DFT results

Crystal & Space group & System & Method & Result \\
\hline
triclinic C10H8Br2Cl2N2Pd & P-1 & pressure: 2 GPa & PBEsol+DMFT & maximum dynamically screened moment of a d shell in the paramagnetic state 0.024 Bohr magnetons; maximum equal-time d-shell moment 0.835 Bohr magnetons \\
cubic RuPtGa2 & Fm-3m & - & PBEsol+DMFT & maximum dynamically screened moment of a d shell in the paramagnetic state 0.118 Bohr magnetons; maximum equal-time d-shell moment 1.432 Bohr magnetons; mass enhancement m*/m 1.117 \\
rhombohedral Mg2In3MnS8 & R-3m & pressure: 1.5 GPa & PBEsol+DMFT & maximum dynamically screened moment of a d shell in the paramagnetic state 3.949 Bohr magnetons; maximum equal-time d-shell moment 4.076 Bohr magnetons \\
orthorhombic Hf3V2In & Cmmm & - & PBEsol+DMFT & maximum dynamically screened moment of a d shell in the paramagnetic state 1.891 Bohr magnetons; maximum equal-time d-shell moment 2.510 Bohr magnetons \\
orthorhombic YRuIr & Imma & biaxial ε_∥ = -3.6%, (001) plane & PBEsol+DMFT & maximum dynamically screened moment of a d shell in the paramagnetic state 0.153 Bohr magnetons; maximum equal-time d-shell moment 1.548 Bohr magnetons; mass enhancement m*/m 1.111 \\
cubic Ru3Ge & Fm-3m & lattice parameters set to Co3Ge values & PBEsol+DMFT & maximum dynamically screened moment of a d shell in the paramagnetic state 0.372 Bohr magnetons; maximum equal-time d-shell moment 1.526 Bohr magnetons; mass enhancement m*/m 1.310 \\
tetragonal TaRuAu(110) surface & I4mm & 11.7 Å thick & PBEsol+DMFT & maximum dynamically screened moment of a d shell in the paramagnetic state 0.125 Bohr magnetons; maximum equal-time d-shell moment 1.508 Bohr magnetons; mass enhancement m*/m 1.085 \\
cubic La3CoSb & Pm-3m & - & PBEsol+DMFT & maximum dynamically screened moment of a d shell in the paramagnetic state 0.038 Bohr magnetons; maximum equal-time d-shell moment 1.375 Bohr magnetons; mass enhancement m*/m 1.032 \\
cubic Ba2MnMoO6 & Fm-3m & pressure: 10 GPa & PBEsol+DMFT & maximum dynamically screened moment of a d shell in the paramagnetic state 4.717 Bohr magnetons; maximum equal-time d-shell moment 4.746 Bohr magnetons \\
tetragonal Re5FeCo4 & P4/mmm & - & PBEsol+DMFT & maximum dynamically screened moment of a d shell in the paramagnetic state 1.402 Bohr magnetons; maximum equal-time d-shell moment 2.102 Bohr magnetons \\
Mo4Cr3WMn4Si4 & P-43m & - & PBEsol+DMFT & maximum dynamically screened moment of a d shell in the paramagnetic state 0.672 Bohr magnetons; maximum equal-time d-shell moment 2.050 Bohr magnetons; mass enhancement m*/m 1.485 \\
tetragonal NbMoCu6 & P4/mmm & - & PBEsol+DMFT & maximum dynamically screened moment of a d shell in the paramagnetic state 0.236 Bohr magnetons; maximum equal-time d-shell moment 1.866 Bohr magnetons; mass enhancement m*/m 1.151 \\